* thallium fluoride (TlF) in No. 225: MACE-MPA-0 (machine-learned potential) cell volume 183.0 Å³, number of atoms in the cell 8